Calculated properties

TaRhNi4 (F-43m), +1.5% biaxial strain in the (001) plane / r2SCAN+rVV10 / electronic density of states near the Fermi level (within about 0.2 eV): 1.043 states/eV per atom / strain energy: 7.436 meV/atom / mean biaxial stress (tension positive): 6.443 GPa
(11-20) rhombohedral LaYSeS surface (No. 160), 8.0 Å film / PBEsol / surface energy: 1.09 J m-2
monoclinic Na2OsO5 (sodium osmium oxide) (No. 9) / r2SCAN / pressure derivative of the band gap: 11.5 meV/GPa / calculated band gap volume deformation potential: -0.35 eV / calculated logarithmic volume derivative of the minimum direct bandgap: -0.11 eV / hydrostatic bulk modulus: 30.3 GPa
MgFeCo (Imma) / r2SCAN+SOC / orbital moment of Co for a-axis magnetisation: 0.077 Bohr magnetons / m_L(Co) with spins along the c direction: 0.075 Bohr magnetons
rhombohedral MoTeSe (No. 160) / r2SCAN+rVV10 / energy spacing of the two uppermost valence bands: 1.24 eV
orthorhombic Sc-V-Fe compound ScVFe (No. 74) / r2SCAN+SOC / magnetocrystalline anisotropy energy per unit volume: 0.17 MJ/m³ / MCA energy: 0.025 meV per magnetic atom
orthorhombic VNi3P3 (vanadium nickel phosphide) (No. 61) / r2SCAN+rVV10 / E_form: -0.59 eV/atom
monoclinic Sr2NpZrO6 (strontium neptunium zirconium oxide) (No. 12) / HSE06 / calculated E_gap: 3.76 eV
Ge3Sb2SeTe5 (Cm), neutral Ge-on-Te antisite (site 1 of 5), 33-atom cell, from the pure elements / r2SCAN+rVV10 / E_f: 0.96 eV
monoclinic Ba2Y2Ge4O13 (No. 15) / r2SCAN / electron DOS effective mass: 0.44 m0 / conduction band effective density of states N_c at 300 K: 7.3e+18 cm^-3 / ΔE to next CB: 0.41 eV / effective mass of a hole (m*_h): 13 m0 / m_h* (DOS): 11 m0 / valence band effective density of states N_v at 300 K: 9.3e+20 cm^-3
fcc Co(111)/NiO(100) / r2SCAN+rVV10 (remark: this method failed a lab check: work of separation) / work of separation: 1.89 J m-2
hexagonal Sc3NiAl3Si2 (scandium nickel aluminum silicide) (No. 189), (10-10)-oriented surface, 11.3 Å film / r2SCAN / WF: 3.42 eV
ZrSnGe2O8 (Imm2) / PET-MAD-S 1.6 (machine-learned potential) / B_0: 210 GPa
ZnInON (Pca21), at 600 K / r2SCAN / frequency ω at which the normalized cumulative κ_L reaches 50%: 59 cm⁻¹ / frequency ω at which the normalized cumulative κ_L reaches 90%: 156 cm⁻¹
Ni2HTeO6 (P1) / r2SCAN / calculated E_gap: 0.63 eV
tetragonal Ca-Hf-Ti-Pt compound CaHfTiPt2 (No. 119) / r2SCAN / E_form: -0.90 eV/atom